{"formula": "RbK₂AmV₂O₈", "sg": "P-3m1", "xc": "DFT (r2SCAN)", "energy above hull [meV/atom]": 11, "cohesive energy [eV/atom]": 5.30, "density [g/cm³]": 4.37, "formation energy with spin-orbit coupling [eV/atom]": -2.684}
{"formula": "DyFe2Co2B", "sg": "Cmm2", "xc": "DFT (r2SCAN)", "density [g/cm³]": 8.74, "energy above competing phases [meV/atom]": 82, "states at Fermi level [per eV per atom]": 0.39}
{"formula": "InGa₂", "sg": "I4/mmm", "xc": "DFT (r2SCAN)", "volume [Å³ per atom]": 20.8}
{"formula": "SrGe₂O₃S₂", "sg": "P2₁/c", "xc": "DFT (r2SCAN)", "energy above hull [meV/atom]": 0.0, "cohesive energy [eV/atom]": 4.77, "density [g/cm³]": 3.85, "expt.": "SrGe2O3S2 (monoclinic): density = 3.882 g/cm³ (calculated from X-ray cell)"}